DFT results

Formula, Space group, Theory, Net magnetic moment [μB per atom]
La6ZnSb2, P-62m, r2SCAN+rVV10, 0.63
ScZn4Ge2, P-3m1, r2SCAN, 0.00
BaNiO2, P3121, PBEsol, 0.50
CsLi10MgGeSb3S16, P-1, r2SCAN+rVV10, 0.00
α-MnTe, -, r2SCAN+rVV10, 0.00
Li14Tc2N9, P-3, r2SCAN, 0.04
La2PtO5, C2/m, r2SCAN+rVV10, 0.00
Zr5O2, C2/c, r2SCAN+rVV10, 0.00